Calculated properties

| Compound | Symmetry | Method | Result |
|---|---|---|---|
| AuNiSn$_4$ | #123 | PBEsol | unit cell volume (Z = 1) 133.8 Å³ |
| TiMoNi$_4$ | #12 | PET-OMat-S (machine-learned potential) | unit cell volume (Z = 2) 147.4 Å³ |
| MoBiAs | #12 | HSE06 | unit cell volume (12 atoms) 271.3 Å³ |
| Nb$_3$C$_2$ | #63 | SevenNet-l3i5 (machine-learned potential) | unit cell volume 256.7 Å³; number of formula units Z 4 |
| U$_2$Rh$_2$In | #127 | MACE-MPA-0 (machine-learned potential) | unit cell volume (10 atoms) 207.4 Å³ |
| LaYO$_3$ (lanthanum yttrium oxide) | #156 | MACE-MPA-0+D3(BJ) (machine-learned potential) | unit cell volume (Z = 1) 74.66 Å³ |
| MgSn$_2$CdS$_4$ | #65 | PET-OMAD-S (machine-learned potential) | unit cell volume 338.6 Å³; number of atoms in the cell 16 |
| ScB3O6 | C2 | PBEsol | unit cell volume 232.9 Å³; number of formula units Z 2 |
| CoPt$_3$AgCd$_3$ | #99 | WC | unit cell volume 129.2 Å³; number of atoms in the cell 8 |
| Ta$_2$ZnGe | #47 | PBE | unit cell volume (Z = 1) 65.88 Å³ |
| Li$_4$CuNCl$_2$ | #71 | HISS | unit cell volume 247.2 Å³; number of formula units Z 2 |
| Hf$_4$CoNi | #97 | r2SCAN | unit cell volume (Z = 2) 214.7 Å³; volume per atom 17.89 Å³ |